Computed values

Q: What does r2SCAN give for tetragonal intermetallic W2CoPt4Cu in P4/mmm?
A: The atomic volume is 14.5 A^3/atom.

Q: What does r²SCAN+rVV10 give for orthorhombic rubidium magnesium cadmium antimonide (RbMg3CdSb3) in Pmm2?
A: The calculated slope of the minimum direct gap vs. ln(V/V0) is 0.46 eV and the inverse volume compressibility is 25.2 GPa.

Task: estimate the r²SCAN+SOC result for tetragonal intermetallic CsMnBi in P4/nmm.
Answer: magnetic anisotropy constant K 2.28 MJ/m³ and magnetocrystalline anisotropy (MCA) 1.5 meV per magnetic atom

Task: estimate the r2SCAN result for cubic intermetallic Mn2CoZn in Fm-3m.
Answer: maximum local magnetic moment 3.52 μB, net magnetization 1.93 T, magnitude of the spin polarization at the Fermi level 12 % and min(E_non-FM) − EFM 72 meV per magnetic atom

Task: estimate the r²SCANh result for inverse spinel NFO in Imma.
Answer: shear modulus (isotropic average) 78.3 GPa, E_iso 208 GPa and polycrystalline Poisson's ratio ν 0.331
As measured, NiFe2O4 (Fd-3m) has a shear modulus of 73.4 GPa (polycrystal, 298 K), a Young's modulus of 180 GPa and a Poisson's ratio of 0.327 (polycrystal, 298 K).

Task: estimate the r2SCAN result for orthorhombic neodymium nickel silicide (NdNi4Si) in Cmmm.
Answer: shear modulus 67.9 GPa, E-modulus 178 GPa, Poisson's ratio 0.31, density ρ 8.16 g/cm³, inverse volume compressibility 158 GPa and Ranganathan–Ostoja-Starzewski anisotropy index 0.23

Q: What does DD-RSH-CAM give for Li on Zn's site in zinc-blende ZnSe in F-43m (remark: further charges may be stable)?
A: The (1+/1-) CTL above the VBM is 0.29 eV and the (1+/1-) CTL below the CBM is 2.77 eV.

Q: What does r²SCAN+rVV10 give for a-(SrO)0.443(Al2O3)0.198(SiO2)0.359 (remark: a learned potential made the glass)?
A: The density ρ is 3.38 g/cm³.

Task: estimate the r2SCAN result for CuNbSe2 in P63mc.
Answer: bulk modulus B0 106 GPa

Q: What does GW (G0W0 from HSE06) give for hexagonal boron nitride?
A: The calculated band gap is 6.46 eV.
Measurements on BN (P63/mmc) find a band gap of 6.4 eV (hexagonal, approximate).

Q: What does r2SCAN give for Mg2ZnHgTe4 in Amm2?
A: The formation energy from the elements is -0.70 eV atom⁻¹.

Task: estimate the r2SCAN result for Sc2CuSi in Amm2.
Answer: mean Bader charge on scandium atoms 1.55 e, mean Bader charge on copper atoms -1.45 e and mean Bader charge on silicon atoms -1.65 e